Computed values

YSbTe (I4/mmm, No. 139)
functional: r2SCAN+rVV10
Sb–Sb nearest-neighbor distance: 3.00 Å
minimum Y–Te interatomic distance: 3.14 Å

cubic CoSi(100)/cubic PbS(100) interface
functional: r2SCAN+rVV10
remark: this method failed a lab check: work of separation
work of interfacial separation: 1.45 J m-2

Fe(HF$_2$)F$_2$ (C2/c, No. 15)
functional: r2SCAN+U+rVV10
total magnetic moment per atom: 0.0 Bohr magnetons per atom

HfTe (P4/nmm, No. 129), Mo$_{Hf}$ defect, substituted fraction x = 1/16
functional: r2SCAN+SOC
remark: doubtful: it includes the strain energy of another functional's geometry
substitution energy: 1.9 eV